According to r²SCAN, Sc2Co3Ga5 (Ibam, #72) has a formation energy of -0.42 eV per atom. According to r²SCAN, HfTaMo (I4mm, #107) has a formation energy of -0.05 eV per atom. Experimentally, Ni3S4 (Fd-3m) has a formation enthalpy of -301.11 kJ/mol (298 K). At the PBE+D3 level, Ni3S4 (Fd-3m) (remark: D3 may have made this false) shows a formation energy of -0.47 eV per atom. At the r²SCAN+D3(BJ)-ATM level, SrSbO2Cl (Cmcm, #63) shows a formation energy of -2.37 eV per atom. At the r²SCAN level, ZrRh2 (P6_3/mmc, #194) shows a formation energy of -0.79 eV per atom. At the r²SCAN+rVV10 level, Mg2GaPN4 (Pmn2_1, #31) shows a formation energy of -1.02 eV per atom. At the r²SCAN level, Au2TiAl (P4/mmm, #123) shows a formation energy of -0.44 eV per atom. According to r²SCAN, Al5AsTe3Se (Imm2) has a formation energy of -0.27 eV per atom. According to r²SCAN, Yb2Pd(BO3)2 (P-1, #2) has a formation energy of -2.64 eV per atom. According to PBEsol, CsCdClBr2 (P2_1/m, #11) has a formation energy of -1.42 eV per atom. At the r²SCAN level, Ti4FeZn (P4/mmm, #123) shows a formation energy of -0.15 eV per atom. At the MACE-MPA-0 (machine-learned potential) level, Ca4Mn4Sn3Ge (I4mm, #107) (remark: not the ground state) shows a formation energy of -0.29 eV per atom. At the PBEsol level, In2Ga3Al2P7 (R3m, #160) shows a formation energy of -0.37 eV per atom. At the PBEsol level, CrRuFe2 (P4/mmm, #123) (remark: doubtful) shows a formation energy of 0.06 eV per atom. According to MACE-MPA-0 (machine-learned potential), ZrNbMoN3 (P6_322, #182) has a formation energy of -0.88 eV per atom. At the LDA level, Al2BP3 (Imm2) shows a formation energy of -0.41 eV per atom. According to AM05, tetragonal FeTe (P4/nmm) has a formation energy of -0.02 eV per atom. At the r²SCAN level, Hf2Co3Ru (R-3m, #166) shows a formation energy of -0.33 eV per atom. At the r²SCAN level, BiPaMoO6 (P-31c, #163) shows a formation energy of -2.42 eV per atom. At the SevenNet-l3i5 (machine-learned potential) level, Lu2Pt3Pd3 (Pmmm, #47) shows a formation energy of -1.02 eV per atom. At the HSE06 level, Sr2HfO4 (Pbca, #61) shows a formation energy of -3.25 eV per atom. At the PBE level, BaSn2S5 (Pccn, #56) shows a formation energy of -0.85 eV per atom. At the r²SCAN level, Y2Si9B36C (Cm, #8) shows a formation energy of -0.23 eV per atom. According to r²SCAN, Hf2PdPtGe2 (Pmc21) (remark: doubtful: it includes the strain energy of another functional's geometry) has a formation energy of -0.93 eV per atom. At the vdW-DF2 level, HgZn3O4 (P-4m2, #115) shows a formation energy of -1.32 eV per atom. At the PBEsol level, NaLa2FeO6 (R-3, #148) shows a formation energy of -2.48 eV per atom. According to r²SCAN, Sr3MgGe2O8 (P-3m1, #164) has a formation energy of -2.69 eV per atom. According to HSE06, InSiS3 (P-31m, #162) has a formation energy of -0.67 eV per atom. At the r²SCAN level, Ti2SiP3 (P-4m2) shows a formation energy of -0.82 eV per atom. At the BEEF-vdW level, YAu3 (Pmmn, #59) shows a formation energy of -0.72 eV per atom. According to HSE06+D3(BJ), YHI2 (P63/mmc) (remark: doubtful: it includes the strain energy of another functional's geometry) has a formation energy of -1.66 eV per atom. According to r²SCAN, LaSc3Se6 (P21/m) has a formation energy of -2.04 eV per atom.